According to DFT (r2SCAN), Pt₇Ni₂LaCa₂ [R3̄m, no. 166] has a shear modulus of 65.6 GPa, a Young's modulus of 173 GPa, a Poisson's ratio of 0.32, a density of 13.3 g cm⁻³, a modulus of hydrostatic compression of 158 GPa and an elastic anisotropy (universal index) of 0.37.
According to DFT (r2SCAN), Zn₄Rh₂La [I4/mmm, no. 139] has a shear modulus of 42 GPa and a Young's modulus of 113 GPa.
According to DFT (r2SCAN), YAl4 [Imma] has a shear modulus of 57.8 GPa, a Young's modulus of 140 GPa, a Poisson's ratio of 0.21, a density of 3.47 g cm⁻³, a modulus of hydrostatic compression of 80.8 GPa and an elastic anisotropy (universal index) of 0.13.
According to r2SCAN+rVV10, TiSbTe [Immm, no. 71] has a shear modulus of 55.5 GPa and a Young's modulus of 136 GPa.
According to DFT (r2SCAN), Zn₄Pd₂Ba₃ [C2/m, no. 12] has a shear modulus of 10.9 GPa, a Young's modulus of 29.9 GPa, a Poisson's ratio of 0.37, a density of 6.02 g cm⁻³, a modulus of hydrostatic compression of 37.7 GPa and an elastic anisotropy (universal index) of 0.34.
Experimentally, FeCu3S4 (idaite) has a density of 4.2 g/cm³ (specific gravity). According to DFT (r2SCAN), FeCu₃S₄ [P4̄3m, no. 215] has a shear modulus of 23.2 GPa, a Young's modulus of 59.1 GPa, a Poisson's ratio of 0.27, a density of 4.12 g cm⁻³, a modulus of hydrostatic compression of 43.8 GPa and an elastic anisotropy (universal index) of 0.11.
At the DFT (r2SCAN) level, Cd2BeO3 [Cmc21] shows a shear modulus of 42.2 GPa, a Young's modulus of 115 GPa, a Poisson's ratio of 0.36, a density of 6.47 g cm⁻³, a modulus of hydrostatic compression of 138 GPa and an elastic anisotropy (universal index) of 0.20.
According to DFT (r2SCAN), Hf₂Ba₃O₇ [I4/mmm, no. 139] has a shear modulus of 75 GPa and a Young's modulus of 189 GPa.